Computed values

GW (G0W0 from PBE) run on antiperovskite Na3OCl, under biaxial strain of +1% in the (001) plane finished: calculated electronic band gap = 4.1 eV
r²SCAN run on intermetallic Li6Rh7Al16 [Fm-3m, cubic] finished: calculated electronic band gap = 0.0 eV
HSE run on Zn(N3)2 [C2, monoclinic] finished: calculated electronic band gap = 5.0 eV
r2SCAN+rVV10 run on Mg3AsCl3 [Pm-3m, cubic] finished: calculated electronic band gap = 2.8 eV
DD-r2SCANH with spin-orbit coupling run on lithium silver oxide LiAgO2 [C2/m, monoclinic] finished: calculated electronic band gap = 1.9 eV
GGA-PBEsol run on magnesium mercury fluoride Mg2HgF6 [P-31m, trigonal] finished: calculated electronic band gap = 2.9 eV
DD-RSH-CAM with spin-orbit coupling run on sodium silver iodide NaAgI2 [Pmn21, orthorhombic] finished: calculated electronic band gap = 4.6 eV
HSE run on strontium calcium titanium oxide SrCaTi2O6 [Cmcm, orthorhombic] finished: calculated electronic band gap = 3.6 eV
HSE run on BaAlSiH [P3m1, trigonal] finished: calculated electronic band gap = 1.2 eV
HSE run on Ba6Mn2PdTe3O18 [P-3m1] finished: calculated electronic band gap = 1.7 eV
HSE run on PbCl2-type ThS2 finished: calculated electronic band gap = 1.8 eV
r²SCAN run on strontium calcium iridium nitride Sr2Ca5Ir3N10 [P4mm, tetragonal] finished: calculated electronic band gap = 0.0 eV
r2SCAN+rVV10 run on vanadium rhodium hydride V3RhH [P42/mmc, tetragonal] finished: calculated electronic band gap = 0.0 eV
r²SCAN run on lutetium platinum silicide LuPt2Si2 [P4/nmm, tetragonal] finished: calculated electronic band gap = 0.0 eV
r²SCAN run on Th2HfGe2 [P4/mbm] finished: calculated electronic band gap = 0.0 eV
revTPSS run on sodium bromide NaBr [Fm-3m, cubic], lattice parameters set to NaCl values finished: calculated electronic band gap = 5.0 eV [lab value: unstrained NaBr (NaCl structure, Fm-3m): band gap = 7.5 eV]